First-principles data

orthorhombic lanthanum gallium oxide, La antisite on the Ga site (La_Ga) by r2SCAN with HSE06 band edges => (0/+) level relative to the valence band maximum 0.95 eV, donor ionization energy (0/+) 4.46 eV
Al7BN8 (Cm), substitutional C impurity at the N site (C_N), at (0.42, 0, 0.67), Wyckoff 2a by r2SCAN with HSE06 band edges (remark: further charges may be stable) => (2+/3+) level relative to the valence band maximum 0.70 eV, (2+/3+) level's depth below the conduction band minimum 4.39 eV, (0/2+) level relative to the valence band maximum 1.26 eV, (0/2+) level's depth below the conduction band minimum 3.83 eV, acceptor ionization energy (−/0) 2.05 eV, (−/0) level's depth below the conduction band minimum 3.03 eV
Al2MoO6 (P42/mnm), O vacancy (V_O), 8j site at (0.3, 0.3, 0.33) by DD-RSH-CAM (remark: further charges may be stable) => (+/2+) level relative to the valence band maximum 2.52 eV, (+/2+) level's depth below the conduction band minimum 0.53 eV
BaCaO2 (Pnma), substitutional K impurity at the Ba site (K_Ba) by r2SCAN with HSE06 band edges (remark: further charges may be stable) => acceptor ionization energy (−/0) 0.77 eV, (−/0) level's depth below the conduction band minimum 3.49 eV
gallium sesquitelluride (Cc), interstitial H atom (H_i) by HSE => (−/+) level relative to the valence band maximum 0.79 eV, (−/+) level's depth below the conduction band minimum 0.55 eV
AgAuO2 (P21/c), Ag vacancy (V_Ag) by HSE => acceptor ionization energy (−/0) 0.12 eV, (−/0) level's depth below the conduction band minimum 1.69 eV
barium tetragermanate-type BaSi4O9 (P321), substitutional N impurity at the O site (N_O), Wyckoff site 6g, x = 0.11, y = 0.79, z = 0.33 by r2SCAN with HSE06 band edges (remark: further charges may be stable) => (0/2+) level relative to the valence band maximum 1.14 eV, (0/2+) level's depth below the conduction band minimum 5.31 eV, acceptor ionization energy (−/0) 2.54 eV, (−/0) level's depth below the conduction band minimum 3.91 eV
diamond-cubic Ge (Fd-3m), H on Ge's site by r2SCAN with HSE06 band edges (remark: further charges may be stable) => (3−/2−) level relative to the valence band maximum 0.58 eV, (3−/2−) level's depth below the conduction band minimum 0.18 eV
ZnBe2Se3 (Cc), substitutional vanadium impurity at the Zn site by r2SCAN with HSE06 band edges => (0/+) level relative to the valence band maximum 1.40 eV, donor ionization energy (0/+) 2.14 eV, acceptor ionization energy (−/0) 3.14 eV, (−/0) level's depth below the conduction band minimum 0.39 eV
HgGa4As4Se (R3m), substitutional F impurity at the Se site (F_Se) by r2SCAN+rVV10 with HSE06 band edges => (−/+) level relative to the valence band maximum 0.57 eV, (−/+) level's depth below the conduction band minimum 0.42 eV
Ag2Zr(SeO3)2F2 (Cmce), O vacancy (V_O), Wyckoff site 16g, x = 0.18, y = 0.07, z = 0.49 by DD-RSH-CAM (remark: further charges may be stable) => (+/2+) level relative to the valence band maximum 1.87 eV, (+/2+) level's depth below the conduction band minimum 3.67 eV, (0/+) level relative to the valence band maximum 2.96 eV, donor ionization energy (0/+) 2.58 eV
CsCdP3O9 (Pnma), Cs on Cd's site by r2SCAN with HSE06 band edges (remark: further charges may be stable) => acceptor ionization energy (−/0) 1.85 eV, (−/0) level's depth below the conduction band minimum 4.57 eV